Compound	Space group	Case	Method	Remark	Result
Ru(101̄0)/ML MoTe₂ junction	-	-	r²SCAN+rVV10	-	W_ad (unrelaxed) 1.819 J m⁻²; interfacial spacing 2.243 Å; work function Φ of the contact 4.831 eV; E_vac(with sheet) − E_vac(without sheet) -0.457 eV
CaSbAsO6	P312	-	DD-RSH-CAM	-	theoretical energy band gap 6.87 eV
FeMgGe₂	Cmcm	-	r2SCAN	-	resistivity × MFP, worst axis 45.0 ×10⁻¹⁶ Ω m²
AuPtY₂	Amm2	-	r2SCAN	-	bulk modulus B 100 GPa
tetragonal Sn(100) on anti-ThCr2Si2-type Gd₂BiO₂(001)	-	-	r²SCAN+rVV10	-	separation work 2.17 J m⁻²; minimum atom–atom distance between film and substrate 3.19 Å; contact potential difference (CPD) 0.0825 eV
Mn3O4F2	Cm	-	HSE06	-	size of the largest magnetic moment inside any manganese atomic sphere 3.35 μB
Ag₂Ti	P4/nmm	-	PBEsol	-	minimum optical phonon frequency ω_min at the Γ point (imaginary modes negative) 71.02 cm-1
Cd₃HgS₄	P4̄3m	-	HSE06	-	theoretical E_g^dir 1.66 eV; theoretical energy gap including spin-orbit interaction 1.65 eV
BiMnO₅P	P1̄	-	r²SCAN+U	-	elastic stiffness constant C45 22.5 GPa; elastic stiffness constant C46 2.5 GPa; elastic stiffness constant C56 8.9 GPa
Hg₂Zn₃CdS₅Se	Cm	-	r²SCANh+SOC	-	theoretical energy band gap 1.42 eV
In₂BrCl	Pmmm	3/3 SL	HSE06	-	heat of formation -0.78 eV per atom
Sr₂CoSe₃O₉	P1̄	-	r²SCAN+U	-	elastic stiffness constant C11 71.1 GPa; elastic stiffness constant C12 29.1 GPa; elastic stiffness constant C13 41.9 GPa; elastic stiffness constant C22 71.7 GPa; elastic stiffness constant C23 32.8 GPa; elastic stiffness constant C33 79.4 GPa
Ni₄MnTa	F4̄3m	-	r2SCAN	-	magnetic moment per atom 0.76 μB/atom
In₆BSb₇	R3	-	PBEsol	-	bulk modulus B 47 GPa
RhMnHf₂	P4/mmm	uniaxial strain ε = +1.6% along [110]	SevenNet-l3i5 (machine-learned potential)	without LO-TO splitting	top zone-centre optical mode 192 cm-1
Cu₂TlKBr₄	I222	-	r²SCAN+rVV10 shifted to the HSE06 gap	-	lowest photon energy with direct absorption coefficient α_dir ≥ 1 μm⁻¹ 3.87 eV; theoretical absorption onset energy minus bandgap 0.23 eV; lowest photon energy with direct absorption coefficient α_dir ≥ 10 μm⁻¹ 3.88 eV; coefficient of direct absorption for 589 nm light 0.00 per μm; photovoltaic efficiency limit of a 0.5 μm film from direct optical transitions 0.1 %
Ga₂AgBr₈	C2/m	-	r²SCAN+rVV10	-	E_hull 4 meV atom⁻¹; E_coh 2.66 eV per atom; density ρ 4.15 g/cm³
AuPt₂Y₂Ca	I4mm	-	HSE06	-	DOS near E_F (about ±0.4 eV) 0.483 states/eV per atom; Voigt–Reuss–Hill shear modulus 33.53 GPa; E_Hill 88.25 GPa; highest Gamma-point phonon wavenumber of the calculated cell 206.9 cm-1; Poisson's ratio ν_H in the Hill approximation 0.316; v_L (polycrystal) 3.517 km s⁻¹
C₁₀H₁₀N₆	P1̄	-	r²SCAN+rVV10	-	elastic stiffness constant C24 0.7 GPa; elastic stiffness constant C25 -1.1 GPa; elastic stiffness constant C26 -3.0 GPa; elastic stiffness constant C34 1.1 GPa; elastic stiffness constant C35 0.4 GPa; elastic stiffness constant C36 -1.3 GPa
In3AlF6	Fm-3m	-	HSE06	-	theoretical energy band gap 3.01 eV
AlB₁₂C₂	Cm	-	r2SCAN	-	single-axis rms displacement u_rms (Al, 0 K) 0.048 Å; single-axis rms displacement u_rms (B, 0 K) 0.050 Å; single-axis rms displacement u_rms (C, 0 K) 0.048 Å
(312) W₂Si surface	I4/mcm	-	r²SCAN+rVV10	-	work function φ 4.65 eV
Rh₂HgSe₄	Fd3̄m	-	r2SCAN	-	E_hull 2 meV atom⁻¹; E_coh 3.53 eV per atom; density ρ 7.80 g/cm³; SOC-corrected formation energy -0.471 eV per atom
MnAg₂Cs₃Br₉	P3̄m1	-	r²SCAN+U+rVV10	-	largest sphere-integrated spin magnetic moment 4.35 μB